Q: What does PBEsol+DMFT give for Ta2Ti2CN3 (P3m1, trigonal) (in the unit cell of Ta2W2CN3)?
A: The γ is 20.768 mJ/(mol K²).

Task: estimate the DFT-r2SCAN result for Mo3Cr5 (Cmmm, orthorhombic).
Answer: energy above the convex hull 64 meV/atom, E_coh per atom 4.23 eV/atom, N(E_F) 0.20 per eV per atom, γ_bare 3.84 mJ/(mol K²) and ρ_calc 7.98 g cm⁻³

Q: What does DFT-r2SCAN give for Sc2CuGa3 (P3m1)?
A: The energy above the convex hull is 0.0 meV/atom, the E_coh per atom is 4.04 eV/atom, the N(E_F) is 0.17 per eV per atom, the γ_bare is 2.46 mJ/(mol K²) and the ρ_calc is 5.84 g cm⁻³.

Q: What does r²SCAN+rVV10 give for TlCuUTe4 (P21/m, monoclinic)?
A: The energy above the convex hull is 41 meV/atom, the E_coh per atom is 3.74 eV/atom, the N(E_F) is 0.20 per eV per atom, the γ_bare is 3.29 mJ/(mol K²), the ρ_calc is 8.05 g cm⁻³ and the DFT+SOC formation energy is -0.512 eV/atom.

Q: What does PBEsol+DMFT give for Mg2Ni4C (I41/amd, tetragonal)?
A: The γ is 12.033 mJ/(mol K²).

Q: What does r²SCAN+rVV10 give for BaRuCl6 (C2/c, monoclinic)?
A: The 50 K vibrational entropy is 42.4 J/(mol K), the 100 K vibrational entropy is 107.2 J/(mol K), the 200 K vibrational entropy is 211.2 J/(mol K), the 298 K vibrational entropy is 282.4 J/(mol K), the 600 K vibrational entropy is 416.8 J/(mol K) and the 1000 K vibrational entropy is 517.6 J/(mol K).

Q: What does DFT-r2SCAN give for RhPdZn6 (P4/mmm, tetragonal)?
A: The energy above the convex hull is 28 meV/atom, the E_coh per atom is 2.65 eV/atom, the N(E_F) is 0.35 per eV per atom, the γ_bare is 6.64 mJ/(mol K²) and the ρ_calc is 9.14 g cm⁻³.

Q: What does PBEsol+DMFT give for TiMoS2Te2 (P-6m2) (on the lattice of ZrMoS2Te2)?
A: The γ is 8.838 mJ/(mol K²).

Task: estimate the PBEsol+DMFT result for Fe2CuAl3 (P4/mmm, tetragonal).
Answer: γ 17.484 mJ/(mol K²)

Q: What does DFT-r2SCAN give for Ca2Cr2N3 (C2/m, monoclinic)?
A: The energy above the convex hull is 102 meV/atom, the E_coh per atom is 4.53 eV/atom, the N(E_F) is 0.13 per eV per atom, the γ_bare is 2.10 mJ/(mol K²) and the ρ_calc is 4.05 g cm⁻³.

Q: What does r²SCAN+U give for LaMo3(BO3)4 (R32, rhombohedral)?
A: The constant-volume heat capacity at 50 K is 46 J/(mol K), the constant-volume heat capacity at 100 K is 130 J/(mol K), the constant-volume heat capacity at 200 K is 246 J/(mol K), the constant-volume heat capacity at 298 K is 318 J/(mol K), the constant-volume heat capacity at 600 K is 422 J/(mol K) and the constant-volume heat capacity at 1000 K is 466 J/(mol K).

Task: estimate the DFT-r2SCAN result for LaNi5P3 (Cmcm, orthorhombic).
Answer: energy above the convex hull 0.0 meV/atom, E_coh per atom 5.01 eV/atom, N(E_F) 0.64 per eV per atom, γ_bare 13.50 mJ/(mol K²) and ρ_calc 7.25 g cm⁻³